First-principles data

| Compound | Symmetry | System | Theory | Remark | Result |
|---|---|---|---|---|---|
| NbAsS5 | P1 | - | r²SCAN+rVV10 | - | energy of formation -0.6 eV per atom |
| AgZnGaPo3 | Cm | - | Boltzmann equation in r²SCAN+rVV10 | without scattering by electrons; metallic, and in good metals electrons carry most of the heat; the lattice part leaves out scattering by electrons, so may be too high | ratio of the best direction's lattice thermal conductivity to the worst's at 300 K by the Boltzmann equation in r2SCAN 1.40; lattice thermal conductivity in its worst direction at 300 K by the Boltzmann equation in r2SCAN 0.81 W/(m K); mean lattice thermal conductivity at 300 K by the Boltzmann equation in r2SCAN 0.94 W/(m K) |
| TiMo2 | Fmmm | - | vdW-DF2 | - | lowest optical phonon at the zone centre (negative if imaginary) 140.3 cm⁻¹ |
| Ba2Ir3O8 | C2/m | Ir_{i} (q = 0) defect, supercell of 26 atoms | DFT-r2SCAN | doubtful: the average over energy may be far from the value at the Fermi level itself, and can even change the other way | density of states within about 0.4 eV of the Fermi level 0.408 states/eV per atom |
| Tm6Ni2Sn | Immm | - | DFT-r2SCAN | - | elastic constant (C44) 29.7 GPa; elastic constant (C55) 29.3 GPa; elastic constant (C66) 33.6 GPa |
| GdTiNbO6 | Pna2_1 | - | DFT-HSE06 | - | calculated least direct gap 4.67 eV |
| VRhSb | F-43m | (110) surface, 8.5 Å thick film | DFT (LDA) | doubtful: it includes the strain energy of another functional's geometry | surface energy 1.6 J/m² |
| TiPdPt2 | P4/mmm | - | DFT-r2SCAN | metallic, and in good metals electrons carry most of the heat | bulk over shear modulus 2.08; longitudinal sound speed 5.09 km/s; transverse sound speed 2.75 km/s; mean sound speed 3.07 km/s; Debye temperature 371 K; minimum lattice thermal conductivity 0.97 W/(m K) |
| Y3C2 | C2/m | - | DFT-r2SCAN | - | volume 21 Å³ per atom |
| ZrRu(100)/tetragonal GeO2(100) | - | - | r²SCAN+rVV10 | this method failed a lab check: work of separation | work of separation 4.13 J/m² |
| Sc4Pd2ZnGa | R-3m | - | DFT-r2SCAN | metallic, and in good metals electrons carry most of the heat | bulk over shear modulus 2.56; longitudinal sound speed 5.08 km/s; transverse sound speed 2.58 km/s; mean sound speed 2.89 km/s; Debye temperature 326 K; minimum lattice thermal conductivity 0.82 W/(m K) |
| FeCo7 | Fm-3m | - | DFT-r2SCAN | - | shear modulus 93 GPa; Young's modulus 243 GPa |
| BeZnSi2P4 | I-4 | - | DFT-r2SCAN | - | lattice thermal conductivity along a at 300 K by the Boltzmann equation in r2SCAN 40.56 W/(m K); lattice thermal conductivity along b at 300 K by the Boltzmann equation in r2SCAN 40.56 W/(m K); lattice thermal conductivity along c at 300 K by the Boltzmann equation in r2SCAN 37.65 W/(m K); free path beyond which half of the heat is carried at 300 K by the Boltzmann equation in r2SCAN 501.6 nm; mean lattice thermal conductivity with one isotope of each element at 300 K by the Boltzmann equation in r2SCAN 42.39 W/(m K); share of the heat-carrying phonons' scattering that is by four-phonon collisions at 300 K by the Boltzmann equation in r2SCAN 4.7 % |
| CaB2O2(OH)4 | C2/c | - | DFT-r2SCAN | - | energy of formation -2.1 eV per atom |
| ordered In1.5Ga0.5O3 | R-3 | - | DFT-HSE06 | - | energy of formation -1.7 eV per atom |
| K3NaU2S6 | C2/m | - | r²SCAN+rVV10 | - | states at the Fermi level per eV per atom of its element (U 6d) 0.053; states at the Fermi level per eV per atom of its element (U 5f) 0.76; states at the Fermi level per eV per atom of its element (S 3p) 0.032 |
| Mg2Ir2P | P4/mbm | - | DFT-r2SCAN | - | states at the Fermi level per eV per atom of its element (Ir 5d) 0.65; states at the Fermi level per eV per atom of its element (P 3p) 0.40 |
| Ag3SnP7 | P21/m | - | DFT-r2SCAN | - | static permittivity 15 |
| La2Ti3O9 | C2/m | - | DFT-r2SCAN | - | elastic constant (C44) 88.8 GPa; elastic constant (C55) 88.5 GPa; elastic constant (C66) 114 GPa; elastic constant (C15) 2.2 GPa; elastic constant (C25) 1.7 GPa; elastic constant (C35) -0.8 GPa |
| Sc3PdPt2 | P-3m1 | - | DFT-r2SCAN | - | states at Fermi level with spin-orbit coupling 0.55 per eV per atom |
| Li4CrW2SbO12 | P1 | - | r²SCAN+U | - | mean electron mass 0.85 electron masses |
| TaMoSi | Pnma | - | PBEsol+DMFT | - | largest lasting moment of a d shell in the paramagnet 0.139 μB; largest instantaneous moment of a d shell 1.718 μB; mass enhancement of the quasiparticles 1.064 |
| C14H11BrO2S | P2_1 | - | r²SCAN+rVV10 | - | electron density of states mass 10 m_e; effective density of conduction states at 300 K 8.3e+20 per cm³; distance to the next conduction band 0.00 eV; hole mass 7.4 m_e; hole density of states mass 8.0 m_e; effective density of valence states at 300 K 5.7e+20 per cm³ |
| ZnVMoO4 | C2/c | - | r²SCAN+U | - | nearest neighbours (Zn–O) 1.97 Å; nearest neighbours (V–O) 2.01 Å; nearest neighbours (Mo–O) 2.12 Å |